Simulation summary

At the r²SCAN+U level, Na3Cu2AuO6 (space group C2/m, no. 12) shows a unit cell volume of 291.4 Å³ and a number of formula units Z of 2.
According to r²SCAN, MgZn2WN4 (space group I-42m, no. 121) has a unit-cell volume of 197.9 Å³ and a number of formula units Z of 2.